Simulation summary

orthorhombic Ga5InZn2Li2As8 (space group Pmm2, No. 25), temperature: 300 / r2SCAN+rVV10 / lattice thermal conductivity along [001] at 300 K obtained by solving the BTE with r2SCAN force constants 6.79 W/(m·K)
tetragonal AlCd2CuTe4 (space group I-42m, No. 121), temperature: 300, grain: 50 / r2SCAN+rVV10 / lattice thermal conductivity along [001] at 300 K obtained by solving the BTE with r2SCAN force constants 3.68 W/(m·K) / fraction of lattice thermal conductivity κL retained in 50 nm grains at 300 K in r2SCAN with van der Waals interactions 40.8 %
wurtzite MgTe, temperature: 300 / r2SCAN+rVV10 / lattice thermal conductivity along [001] at 300 K obtained by solving the BTE with r2SCAN force constants 15.11 W/(m·K)
Cs2AgAl3Te6 (space group C2/c), temperature: 300 / DFT-r2SCAN / lattice thermal conductivity along [001] at 300 K obtained by solving the BTE with r2SCAN force constants 0.25 W/(m·K)
GaSiO3 (space group C2/c), temperature: 300 / DFT-r2SCAN / lattice thermal conductivity along [001] at 300 K obtained by solving the BTE with r2SCAN force constants 14.05 W/(m·K) / r2SCAN gain in phonon thermal conductivity at 300 K with all elements monoisotopic 0.43 %
RhBO3 (space group R-3c), temperature: 300 / DFT-r2SCAN / lattice thermal conductivity along [001] at 300 K obtained by solving the BTE with r2SCAN force constants 58.20 W/(m·K)
Cs2PbGe (space group P-42c), temperature: 300 / DFT-r2SCAN / lattice thermal conductivity along [001] at 300 K obtained by solving the BTE with r2SCAN force constants 0.21 W/(m·K)
trigonal Pr2O2S (space group P-3m1, No. 164), temperature: 300 / r2SCAN+rVV10 / lattice thermal conductivity along [001] at 300 K obtained by solving the BTE with r2SCAN force constants 12.25 W/(m·K)